Computed values

Boltzmann equation in r2SCAN predicts that NbRuAs [F4̄3m] (temperature: 300) has a lattice thermal conductivity (κ_xx + κ_yy + κ_zz)/3 at 300 K in r2SCAN of 38.4 W m⁻¹ K⁻¹.

Boltzmann equation in r2SCAN gives CuAl3P2S2 [Pmn21] (temperature: 300) a lattice thermal conductivity (κ_xx + κ_yy + κ_zz)/3 at 300 K in r2SCAN of 9.1 W m⁻¹ K⁻¹.